Simulation summary

We ran r2SCAN on CoCu₂In₂ [P3m1] (remark: doubtful) and found that its volume of the conventional unit cell (5 atoms) is 82.00 Å³ and its volume per atom is 16.40 Å³. We ran PBEsol on SrCa2Pt9 [R-3m] and found that its volume of the conventional unit cell (hexagonal axes) is 655.2 Å³ and its number of formula units Z is 3. We ran MACE-MPA-0 (machine-learned potential) on 3C-GaP and found that its volume of the conventional unit cell is 167.1 Å³, its number of formula units Z is 4 and its volume per atom is 20.88 Å³. We ran r2SCAN on VNi₂Zn [P4/mmm] and found that its volume of the conventional unit cell is 46.31 Å³, its number of formula units Z is 1 and its volume per atom is 11.58 Å³. When In₂Al₄N₃P₃ [Cm] is calculated with PBEsol, the volume of the conventional unit cell is 393.8 Å³ and the number of formula units Z is 2. We ran PBEsol on Sc₅S₇ [C2/m] and found that its volume of the conventional unit cell (24 atoms) is 445.9 Å³. When Pb₄ZnSe₃Te₂ [R3̄m] is calculated with r2SCAN, the volume of the conventional unit cell (hexagonal axes, Z = 3) is 874.1 Å³ and the volume per atom is 29.14 Å³. When Hf4Se5S3 [Pm] is calculated with optB88-vdW, the volume of the conventional unit cell is 296.1 Å³ and the number of atoms in the cell is 12. We ran r2SCAN on BaI₂ [Fd3̄m] and found that its volume of the conventional unit cell (48 atoms) is 2989 Å³. We ran SevenNet-0 (machine-learned potential) on In₂Al₂Se₃S [Cm] and found that its volume of the conventional unit cell is 490.9 Å³ and its number of formula units Z is 2. We ran r²SCAN+rVV10 on AgIn2AsTe2 [I-4m2] and found that its volume of the conventional unit cell (Z = 2) is 379.4 Å³ and its volume per atom is 31.62 Å³. When Sr₃CaAg₆In₂ [Pm] is calculated with GAM, the volume of the conventional unit cell (12 atoms) is 349.5 Å³. We ran r²SCAN+rVV10 on Cu₂CdSnSSe₃ [Cm] and found that its volume of the conventional unit cell is 373.1 Å³ and its number of formula units Z is 2. When MgCuP [P6₃mc] is calculated with PET-MAD-S 1.6 (machine-learned potential), the volume of the conventional unit cell is 88.49 Å³ and the number of formula units Z is 2. When CuCrO₄ [Cmcm] is calculated with r²SCAN+U, the volume of the conventional unit cell (24 atoms) is 278.9 Å³ and the volume per atom is 11.62 Å³. When delta-WN [P6̄m2] is calculated with r2SCAN, the volume of the conventional unit cell (Z = 1) is 20.51 Å³. When NaNCO [R3m] is calculated with PBEsol, the volume of the conventional unit cell (hexagonal axes, 12 atoms) is 170.3 Å³. We ran LDA+U on VCrO₂Cl₂ [Pmm2] and found that its volume of the conventional unit cell (Z = 1) is 93.48 Å³ and its volume per atom is 15.58 Å³. When BiSbOS₂ [Cm] is calculated with PBEsol, the volume of the conventional unit cell is 435.1 Å³ and the number of formula units Z is 4. We ran r²SCAN+U on BaTb2NiO5 [Immm] and found that its volume of the conventional unit cell is 248.8 Å³ and its number of formula units Z is 2. When Ga₃Al₂N₄Sb [Cm] is calculated with r2SCAN, the volume of the conventional unit cell (20 atoms) is 267.7 Å³. We ran Stillinger-Weber (force field) on Cd2ZnSe3 [Imm2] and found that its volume of the conventional unit cell is 311.3 Å³ and its number of formula units Z is 2. When half-Heusler TiPtGe is calculated with PBE, the volume of the conventional unit cell is 214.6 Å³, the number of atoms in the cell is 12 and the volume per atom is 17.89 Å³. When Al₅InP₃As₃ [P1] is calculated with PET-OMAD-S (machine-learned potential), the volume of the conventional unit cell (Z = 1) is 268.6 Å³.